Simulation summary

formula	symmetry	method	remark	result	expt.
Sr2SnS3F2	Pnma, No. 62	HSE06	-	electronic permittivity 4.09; refractive index 2.02; birefringence 0.088; reflectance below the gap 0.114; electronic polarisability 20.4 Å³ per formula unit	-
Cs2U3(HPO3)4(PO4)2	C2/m	r2SCAN+U and HSE06	has imaginary modes	electronic permittivity 2.73; refractive index 1.65; birefringence 0.081; reflectance below the gap 0.060; electronic polarisability 48.1 Å³ per formula unit; highest polar longitudinal frequency 2472 cm-1	-
NiIn2GeO6	R3, No. 146	HSE06	-	electronic permittivity 4.17; refractive index 2.04; birefringence 0.051; reflectance below the gap 0.117; electronic polarisability 13.5 Å³ per formula unit	-
ZnCr2SnO6	R3, No. 146	HSE06	-	electronic permittivity 4.60; refractive index 2.14; birefringence 0.024; reflectance below the gap 0.133; electronic polarisability 13.7 Å³ per formula unit	-
gamma-Bi2Sn2O7	-	HSE06	-	electronic permittivity 5.09; lowest optical vibration at Γ -84 cm⁻¹; highest vibration at Γ, with the longitudinal shift 726 cm⁻¹	-
Cu2ZnSiSe2S2	Fmm2, No. 42	r2SCAN	-	electronic permittivity 7.46; ionic permittivity 2.41; refractive index 2.73; birefringence 0.125; reflectance below the gap 0.215; electronic polarisability 25.4 Å³ per formula unit	-
CaNi2O4	P2/c	r2SCAN+U and HSE06	-	electronic permittivity 5.25; ionic permittivity 4.72; refractive index 2.29; birefringence 0.583; reflectance below the gap 0.154; electronic polarisability 10.9 Å³ per formula unit	-
Sr2Fe2O5	Pbcm, No. 57	r2SCAN+U and HSE06	-	electronic permittivity 4.37; ionic permittivity 13.9; refractive index 2.09; birefringence 0.074; reflectance below the gap 0.125; electronic polarisability 15.5 Å³ per formula unit	-
inverse spinel Mg2SnO4	Imma, No. 74	r2SCAN	-	electronic permittivity 3.24; ionic permittivity 4.87; refractive index 1.80; birefringence 0.095; reflectance below the gap 0.082; electronic polarisability 8.25 Å³ per formula unit	-
KMnP	P4/nmm, No. 129	r2SCAN+rVV10 and HSE06	-	electronic permittivity 6.37; ionic permittivity 3.06; refractive index 2.52; birefringence 0.438; reflectance below the gap 0.187; electronic polarisability 10.2 Å³ per formula unit	-
Sn3(PO4)2	P21/c, No. 14	HSE06	-	electronic permittivity 3.23; refractive index 1.80; birefringence 0.039; reflectance below the gap 0.081; electronic polarisability 22.9 Å³ per formula unit	-
Bi4Ta2O11	P-1, No. 2	r2SCAN	-	electronic permittivity 5.67; ionic permittivity 60.9; refractive index 2.38; birefringence 0.084; reflectance below the gap 0.167; electronic polarisability 36.0 Å³ per formula unit	-
YCuOTe	P4/nmm, No. 129	HSE06	-	electronic permittivity 7.36; refractive index 2.71; birefringence 0.185; reflectance below the gap 0.213; electronic polarisability 12.1 Å³ per formula unit	-
AgPS	Pnma, No. 62	r2SCAN	-	electronic permittivity 9.09; ionic permittivity 2.01; refractive index 3.02; birefringence 0.153; reflectance below the gap 0.252; electronic polarisability 10.9 Å³ per formula unit	-
BSe	P-3m1	HSE06	-	electronic permittivity 6.50; refractive index 2.55; birefringence 0.718; reflectance below the gap 0.191; electronic polarisability 5.09 Å³ per formula unit	-
K2PtF6	P-3m1, No. 164	r2SCAN	-	electronic permittivity 2.36; ionic permittivity 3.62; refractive index 1.53; birefringence 0.042; reflectance below the gap 0.045; electronic polarisability 9.80 Å³ per formula unit	refractive index 1.498 (single crystal, least principal value)
Ag2InGaS4	I-4	r2SCAN	-	electronic permittivity 6.40; ionic permittivity 2.98; refractive index 2.53; birefringence 0.031; reflectance below the gap 0.188; electronic polarisability 28.3 Å³ per formula unit	-
B2S2O9	C2, No. 5	r2SCAN and r2SCAN+rVV10	-	electronic permittivity 2.59; ionic permittivity 2.43; refractive index 1.61; birefringence 0.037; reflectance below the gap 0.055; electronic polarisability 11.2 Å³ per formula unit	-
NiPdPt2O6	Cmmm, No. 65	r2SCAN+U and HSE06	-	electronic permittivity 7.31; ionic permittivity 3.45; refractive index 2.70; birefringence 0.156; reflectance below the gap 0.212; electronic polarisability 17.9 Å³ per formula unit	-
SiO2	P6322, No. 182	HSE06	-	electronic permittivity 2.06; refractive index 1.44; birefringence 0.004; reflectance below the gap 0.032; electronic polarisability 2.93 Å³ per formula unit	SiO2 (amorphous): electronic permittivity 2.25; SiO2 (quartz, P3121): refractive index 1.544 (optical frequencies), size of the birefringence 0.009 (amethyst quartz)
Aurivillius-phase SrBi2Ta2O9	Cmc21, No. 36	r2SCAN	-	electronic permittivity 5.18; ionic permittivity 70.3; refractive index 2.28; birefringence 0.040; reflectance below the gap 0.152; electronic polarisability 27.0 Å³ per formula unit	electronic permittivity 5.3; SrBi2Ta2O9 (Cmc21): refractive index 2.25 (film, at 1064 nm)
Lu2Zr2O7	C2/m	HSE06	-	electronic permittivity 3.40; refractive index 1.84; birefringence 0.057; reflectance below the gap 0.088; electronic polarisability 18.4 Å³ per formula unit	-
TiFeIrAl	F-43m, No. 216	HSE06	-	electronic permittivity 19.3; refractive index 4.39; birefringence 0.000; reflectance below the gap 0.396; electronic polarisability 10.8 Å³ per formula unit	-
Y2BiIrO8	Cmmm, No. 65	r2SCAN and HSE06	-	electronic permittivity 5.78; ionic permittivity 12.5; refractive index 2.41; birefringence 0.763; reflectance below the gap 0.170; electronic polarisability 24.1 Å³ per formula unit	-
MgMnF5	P-1, No. 2	HSE06, on the structure from r2SCAN+U	-	electronic permittivity 2.16	-
In2Te5	C2/m, No. 12	HSE06	-	electronic permittivity 11.7; refractive index 3.43; birefringence 1.113; reflectance below the gap 0.300; electronic polarisability 45.3 Å³ per formula unit	-
TlI3	Pnma, No. 62	r2SCAN and r2SCAN+rVV10	-	electronic permittivity 6.55; ionic permittivity 14.1; refractive index 2.56; birefringence 0.771; reflectance below the gap 0.192; electronic polarisability 24.4 Å³ per formula unit	-
BaLaCrO4	I4mm, No. 107	r2SCAN+U and HSE06	-	electronic permittivity 4.54; ionic permittivity 19.5; refractive index 2.13; birefringence 0.053; reflectance below the gap 0.130; electronic polarisability 12.8 Å³ per formula unit	-
Sr4ZrN4	P-1, No. 2	r2SCAN	-	electronic permittivity 5.65; ionic permittivity 10.6; refractive index 2.38; birefringence 0.077; reflectance below the gap 0.166; electronic polarisability 25.8 Å³ per formula unit	-
TaO(PO4)	Cc, No. 9	HSE06	-	electronic permittivity 3.47; refractive index 1.86; birefringence 0.252; reflectance below the gap 0.091; electronic polarisability 9.59 Å³ per formula unit	-
PbLa3VO8	Cmcm, No. 63	r2SCAN	-	electronic permittivity 4.43; ionic permittivity 13.8; refractive index 2.10; birefringence 0.021; reflectance below the gap 0.127; electronic polarisability 26.6 Å³ per formula unit	-
BaCaGaF7	P2/c, No. 13	r2SCAN	-	electronic permittivity 2.28; ionic permittivity 6.66; refractive index 1.51; birefringence 0.016; reflectance below the gap 0.041; electronic polarisability 9.90 Å³ per formula unit	-